Simulation summary

With r2SCAN+SOC, we obtain for BaCu2O2 in I41/amd a σ/τ at zero doping and T = 900 K of 0.00059 ×10¹⁸ per Ω m s.